We ran rVV10 on triclinic Ba1 Bi2 F12 (P1̄) and found that its me* is 0.86 m_0. When CuF3 (C2/m) (+3% shear strain between [010] and [001]) is calculated with HSE06+D3(BJ) (remark: doubtful: the result may have an error that comes from the set-up or the analysis), the photon energy at which the absorption coefficient reaches 10 μm⁻¹ is 4.032 eV, the power reflection coefficient at 589 nm is 8.699 %, the refractive index n (λ = 589 nm) is 1.837, the refractive index n (λ = 193 nm) is 0.673 and the imaginary part of the refractive index at 193 nm is 0.946. When the (110) surface of tetragonal Co2 Si1 Zn1 (P4/mmm) (no spin) is calculated with GGA-PBEsol, the surface energy γ is 2.19 J/m2. When tetragonal Cd1 Sc3 Zn2 (P4/mmm) is calculated with HSEsol, the DOS near EF (about ±0.2 eV) is 0.625 states/eV per atom. We ran r²SCAN on the crystalline NbTiC₂/a-HfO₂ interface, interfacial oxygen 4.5 nm⁻² (remark: a learned potential made the glass) and found that its vacuum WF of the gate electrode with the dielectric removed is 5.059 eV. When amorphous Si61H34C5 at 2.059 g/cm³ is calculated with r²SCAN+rVV10 (remark: a learned potential made the glass; the alloy has partly unmixed), the cell pressure is 3.0 GPa. We ran r²SCAN+rVV10 with HSE06 band edges on SeO₂(100) with a RbLuO₂(101̄1) overlayer and found that its VBM of RbLuO₂ relative to SeO₂ is 1.27 eV and its CBM of RbLuO₂ relative to SeO₂ is 1.42 eV. We ran r²SCAN on rhombohedral Al1 Gd1 O3 (R3̄c) and found that its enthalpy of formation is -3.57 eV per atom. When Al1 Gd1 O3 (perovskite, Pnma) is measured, the formation enthalpy is -1785 kJ/mol, or -3.7001 eV/atom (298 K).